First-principles data

Compound, Space group, Theory, Formation energy [eV atom⁻¹]
orthorhombic CuF₂H₂NiO₂, Fdd2, r2SCAN meta-GGA, -1.4